DFT results

[r2SCAN] Mn₃Pd₁₂Ag (P4/mmm): volume per atom = 15 A^3/atom
[r2SCAN] CaNi₆Ga₄ (P-6m2): average volume of calcium atoms by Bader partitioning = 12.7 Å^3, average volume of nickel atoms by Bader partitioning = 13.5 Å^3, average volume of gallium atoms by Bader partitioning = 13.9 Å^3
[HSE06] Ac₂Te₂S (Cmc2₁): calculated energy gap = 2.1 eV
[r2SCAN] In₃RhGa₂ (Immm), lattice fixed to that of Mg₃RhGa₂: frequency of the lowest Γ-point optical mode (negative values denote imaginary frequencies) = 32.33 cm⁻¹
[r2SCAN] Mg2In8Sn (P4/mmm): volume per atom = 26 A^3/atom
[r2SCAN] 6H-SiC (000-1) contacted by PtCoO₂: energy per unit interface area = -4.48 J m⁻²
[PET-MAD-S 1.6 (machine-learned potential)] Cu₃BiS₄ (I-42m): frequency of the lowest Γ-point optical mode (negative values denote imaginary frequencies) = 67.48 cm⁻¹
[r2SCAN] Li₆O₂(O₂) (C2/m): mass per unit volume = 2.11 g/cm^3, signed distance to the hull of all other phases (positive above) = 21 meV/atom, cohesion energy = 3.86 eV/atom